Calculated properties

Within DFT-HSE06, Cd4HgS5 [I-4] is found to have a calculated VBM–CBM gap of 1.74 eV.
Within DFT-HSE06, Gd3O12Sb5 [I-43m, no. 217] is found to have a calculated VBM–CBM gap of 4.24 eV.
Within DFT-r2SCAN, BaAg2Ga6 [Immm] is found to have a ħω_p (intraband, unscreened) of 4.47 eV, a minimum unscreened ħω_p over polarizations of 3.86 eV, a lowest bulk plasmon energy of 11.87 eV, a plasmonic quality factor −ε_1/ε_2 at 633 nm of 0.02, a solar absorptance at zero transmittance of 40 % and a visible transmittance T_vis at a film thickness of 10 nm of 15 %.
NiAu [P4/nmm] was studied in DFT-r2SCAN, where its ħω_p (intraband, unscreened) equals 5.08 eV, its minimum unscreened ħω_p over polarizations equals 4.99 eV, its plasmonic quality factor −ε_1/ε_2 at 633 nm equals 0.98, its solar absorptance at zero transmittance equals 28 %, its visible transmittance T_vis at a film thickness of 10 nm equals 29 % and its width of the hyperbolic region equals 0.00 eV.